First-principles data

Calculations on Ni9 V1 Y2 [P4/mmm] with r²SCAN yield a mean interband ε2 from 800 to 2500 nm of 38.
Calculations on Ge1 In3 Pt2 Sc2 [Cm] with r²SCAN yield a mean interband ε2 from 800 to 2500 nm of 28.
Calculations on In1 Ir2 Sr2 [C2/c] with r²SCAN yield a mean interband ε2 from 800 to 2500 nm of 20.
Calculations on La3Pt4In4 [Immm] with r²SCAN yield a mean interband ε2 from 800 to 2500 nm of 38.
Calculations on Ge1 Nb1 [Cmcm] with r²SCAN yield a mean interband ε2 from 800 to 2500 nm of 32.
With r²SCAN, we obtain for Au1 Pd3 Sn1 [Cmcm] a mean interband ε2 from 800 to 2500 nm of 34.
Calculations on Ga2 Nd1 [P6/mmm] with r²SCAN yield a mean interband ε2 from 800 to 2500 nm of 12.
With r2SCAN+rVV10, we obtain for Ba2Sn2Sb2As [C2/m] a mean interband ε2 from 800 to 2500 nm of 13.
Calculations on BaCuSi2 [Pmmn] with r²SCAN yield a mean interband ε2 from 800 to 2500 nm of 11.
Calculations on Al6 Ba1 Co1 [P4/mmm] with r²SCAN yield a mean interband ε2 from 800 to 2500 nm of 32.
Calculations on Ga5 Ir6 Sc1 [Cmmm] with r²SCAN yield a mean interband ε2 from 800 to 2500 nm of 25.
With r²SCAN, we obtain for Pt1 Sb2 Zr6 [P-62m] a mean interband ε2 from 800 to 2500 nm of 34.
Calculations on Ni4 P2 Ta1 [P4_2/mnm] with r²SCAN yield a mean interband ε2 from 800 to 2500 nm of 46.
With r²SCAN, we obtain for Ir2 Pd1 Zr1 [P4/mmm] a mean interband ε2 from 800 to 2500 nm of 35.
Calculations on TiNbGaN [P-6m2] with r²SCAN yield a mean interband ε2 from 800 to 2500 nm of 33.
With r²SCAN, we obtain for Ta4AlC2 [Cmcm] a mean interband ε2 from 800 to 2500 nm of 35.
With r²SCAN, we obtain for AgAu6 [P4/mmm] a mean interband ε2 from 800 to 2500 nm of 50.
With r²SCAN, we obtain for Co2 Ti3 W1 [P4/mmm] a mean interband ε2 from 800 to 2500 nm of 34.
With r²SCAN, we obtain for Ir2 Ta3 V3 [R32] a mean interband ε2 from 800 to 2500 nm of 56.
Calculations on Co2 Ge2 Sc1 Y1 [P-3m1] with r²SCAN yield a mean interband ε2 from 800 to 2500 nm of 19.
Calculations on Ti2TaV2B6 [Cmmm] with r²SCAN yield a mean interband ε2 from 800 to 2500 nm of 38.
With r²SCAN, we obtain for Au8GaAl2 [C2/m] a mean interband ε2 from 800 to 2500 nm of 49.
With r²SCAN, we obtain for Au1 Nb3 Sn1 [P2_1/m] a mean interband ε2 from 800 to 2500 nm of 47.
With r²SCAN, we obtain for Sn1 Ti2 W1 [P4/mmm] a mean interband ε2 from 800 to 2500 nm of 34.